Computed values

cubic TiH2 by rev-vdW-DF2 -> net magnetic moment 0.00 μB/formula unit
hexagonal Fe3Cu3Sb2As (space group #174) by PBEsol+SOC (remark: not the ground state) -> total spin moment per formula unit 7.94 μB
tetragonal ZrTiSb (space group #139) by GGA-PBE -> net moment 0.00 μB per formula unit
rhombohedral VTlF2 (space group #166) by GGA-PBEsol (remark: other calculations of this phase find no net moment) -> total spin moment per formula unit 2.98 μB
NbFe (space group Cmmm) by PW91 (remark: not the ground state) -> total magnetic moment per formula unit 1.49 μB
calcite-type MgCO3 by r2SCAN0 -> magnetic moment per formula unit 0.00 μB
NaLiZnO2 (space group P3m1) by r²SCAN -> magnetic moment 0.00 μB per formula unit
BaMg3In (space group I4mm) by r²SCAN -> net magnetic moment 0.00 μB/formula unit
hexagonal Ca3Mg3Sb4 (space group #186) by r²SCAN -> magnetic moment per formula unit 0.00 μB
Ge2SiI6 (space group R-3) by r2SCAN+rVV10 -> magnetic moment 0.00 μB per formula unit
rhombohedral InMnH3 (space group #160) by GGA-PBEsol (remark: another spin order may be lower) -> magnetic moment 0.99 μB/formula unit
triclinic Pd3Fe2PtO8 (space group #2) by PBE+U (remark: another spin order may be lower) -> net moment 9.60 μB per formula unit
cubic LiI (space group #217) by GGA-PBE -> magnetic moment 0.00 μB per formula unit
Fe2Zn3Ge (space group P63/mmc) by rev-vdW-DF2 (remark: another spin order may be lower) -> total spin moment per formula unit 4.80 μB
orthorhombic ZrAs2 (space group #62) by r²SCAN -> net moment per formula unit 0.00 μB
trigonal LiMnPO4·3H2O (space group #143) by r2SCAN+U+rVV10 (remark: the magnetic order is undecided) -> magnetic moment per formula unit 0.00 μB
monoclinic CsNp(SO4)2 (space group #14) by r²SCAN -> total magnetic moment per formula unit 4.00 μB
hexagonal TiRhSn (space group #194) by r²SCAN -> net magnetic moment per formula unit 0.00 μB
rhombohedral Ca2Ni3Rh (space group #166) by GGA-PBEsol -> net magnetic moment 0.00 μB per formula unit
K3ZnH5 (space group I4/mcm) by r²SCAN -> total magnetic moment 0.00 μB per formula unit
triclinic In31MoSe40S8 (space group #1) by r2SCAN+rVV10 (remark: the magnetic order is undecided) -> net magnetic moment 3.00 μB per formula unit
trigonal PdHBr (space group #156) by r2SCAN+rVV10 -> net magnetic moment 0.00 μB/formula unit
cubic TiNb2Mo (space group #225) by r²SCAN -> magnetic moment 0.00 μB/formula unit
hexagonal KCoCl3 (space group #194) by r²SCAN (remark: other calculations of this phase find no net moment) -> total magnetic moment 3.0 μB per formula unit
hexagonal Hf2BTe (space group #194) by r²SCAN -> magnetic moment per formula unit 0.00 μB
monoclinic MgNi2TeO6 (space group #14) by r2SCAN+U -> total magnetic moment 0.00 μB/formula unit
monoclinic BiGa3O6 (space group #12) by r2SCAN+rVV10 -> net magnetic moment per formula unit 0.00 μB
monoclinic La2AuAs4 (space group #6) by r²SCAN -> total magnetic moment 0.00 μB/formula unit
monoclinic Rb2Bi4Se7 (space group #11) by r2SCAN+rVV10 -> magnetic moment 0.00 μB per formula unit
tetragonal Re2Os2IrAl5 (space group #99) by r²SCAN -> net moment per formula unit 0.00 μB
Ru3Fe2Ge2Si (space group Pbam) by GGA-PBE -> magnetic moment 0.00 μB/formula unit
trigonal CsAgHfF6 (space group #156) by r²SCAN -> total magnetic moment 0.00 μB per formula unit